Calculated properties

conichalcite (calcium copper arsenate hydroxide) by r²SCAN => bulk modulus 93 GPa
Hg2ReO5 (space group P-1, triclinic) by r²SCAN+rVV10 => bulk modulus 34 GPa